First-principles data

Task: estimate the rev-vdW-DF2 result for Cu1 Pb1 Y1 in P6₃/mmc, #194.
Answer: E_f -0.39 eV per atom